crystal & space group & method & remark & result \\
\hline
orthorhombic Mn4NaKO8 & Pmmn, no. 59 & r²SCAN & another spin order may be lower & total spin moment per formula unit 14.0 μB \\
tetragonal ZrScY2Sb2 & P-4m2, no. 115 & r²SCAN & - & magnetic moment 0.00 μB per formula unit \\
YMnFeO4 & P21/m & r²SCAN & - & total magnetic moment per formula unit 0.00 μB \\
trigonal TiHf4O5 & P31m, no. 157 & r²SCAN+U & - & magnetic moment 0.00 μB/formula unit \\
ullmannite-type PdSbSe & - & r²SCAN & - & net moment per formula unit 0.00 μB \\
monoclinic Nb2Ni3Pb3Li4O16 & C2/m, no. 12 & r²SCAN+U & - & total spin moment per formula unit 0.00 μB \\
monoclinic Fe2TlBr6 & C2, no. 5 & r²SCAN+U+rVV10 & - & total spin moment 0.00 μB per formula unit \\
ZrSiTe & P4/nmm & rev-vdW-DF2 & - & total magnetic moment per formula unit 0.00 Bohr magnetons \\